1. trigonal Bi2Mg2Sr (P-3m1, #164): r2SCAN+rVV10 1D u_rms(Sr) at 298 K 0.113 Å, 1D u_rms(Mg) at 298 K 0.117 Å, 1D u_rms(Bi) at 298 K 0.102 Å
2. tetragonal Al4Cu2Ni (I4/mmm, #139): r2SCAN meta-GGA σ_abs/V for a small spherical nanoparticle in water at λ = 400–700 nm 12 μm²/μm³, σ_abs/V for a small spherical nanoparticle in water at λ = 700–1350 nm 6.3 μm²/μm³
3. monoclinic BiHfBa2O6 (C2/m, #12): SevenNet-l3i5 (machine-learned potential) incompressibility 131 GPa
4. monoclinic Cu2GeF8 (C2/m, #12): r2SCAN+U+rVV10 average volume of copper atoms by Bader partitioning 9.4 Å3, average volume of germanium atoms by Bader partitioning 5.4 Å3, average volume of fluorine atoms by Bader partitioning 12.8 Å3
5. cubic InZnPdNi (F-43m, #216): r2SCAN meta-GGA imaginary dielectric function ε2 (interband only) at 0.5 eV 7.8, imaginary dielectric function ε2 (interband only) at 0.75 eV 3.1, imaginary dielectric function ε2 (interband only) at 1 eV 3.5, imaginary dielectric function ε2 (interband only) at 1.25 eV 6.4, imaginary dielectric function ε2 (interband only) at 1.5 eV 8.9, imaginary dielectric function ε2 (interband only) at 2 eV 9.3
6. trigonal MnAgSe2 (P-3m1, #164): r2SCAN meta-GGA σ_abs/V for a small spherical nanoparticle in water at λ = 400–700 nm 14 μm²/μm³, σ_abs/V for a small spherical nanoparticle in water at λ = 700–1350 nm 17 μm²/μm³
7. monoclinic Pt2Ti2S5O3 (Cm, #8): HSE06 hybrid DFT theoretical electronic band gap 0.0 eV
8. NASICON-type rubidium zirconium phosphate, Al_Zr: r2SCAN with HSE06 band edges (remark: further charges may be stable) zero-phonon line (ZPL) for electron capture at q = 0 4.59 eV, Franck-Condon shift dFC for capture of an electron by a center of charge 0 1.58 eV, avg. phonon energy (e⁻ capture at q = 0) 87 meV, S (Huang–Rhys, lower bound) for e⁻ capture at q = 0 18.0, classical ΔEb for nonradiative electron capture at charge 0 1.44 eV, PL band maximum ħω_max for radiative capture of a CBM electron in charge state 0 3.02 eV
9. triclinic TiRb2SeS2 (P-1, #2): r2SCAN+rVV10 distance between the nearest titanium and sulfur atoms 2.19 Å, distance between the nearest titanium and selenium atoms 2.34 Å, distance between the nearest rubidium and sulfur atoms 3.37 Å
10. monoclinic AgRu2La4 (Cc, #9): r2SCAN meta-GGA main component Vzz of the EFG tensor at Ag 13.1 ×10²¹ V/m², asymmetry parameter η of the Ag EFG tensor 0.75
11. Pu3O8 (Cmcm): r2SCAN meta-GGA ΔEf -2.8 eV/atom
12. tetragonal Ni2K3F7 (I4/mmm, #139): r2SCAN+U mean vibrational wavenumber of the K sublattice 136 cm^-1, mean vibrational wavenumber of the Ni sublattice 242 cm^-1, mean vibrational wavenumber of the F sublattice 260 cm^-1
13. monoclinic Bi4Pd3Rh2 (C2/m, #12): r2SCAN+rVV10 ΔEf -0.2 eV/atom
14. trigonal VYKBr6 (P-31c, #163): HSE06 hybrid DFT theoretical minimum direct band gap 4.10 eV
15. Pb2VF8 (C2/m): r2SCAN+U energy above the convex hull 0.0 meV atom⁻¹, volumetric mass density 5.89 g/cm^3, E_form (SOC) -2.741 eV/atom
16. rhombohedral ordered ScIn0.5Ga0.5O3 (R3, #146), +1.5% [11-20] uniaxial strain, lateral dimensions fixed: DFT (PBEsol) elastic strain energy 2.174 meV atom⁻¹, σ_uniaxial (tensile > 0) 4.510 GPa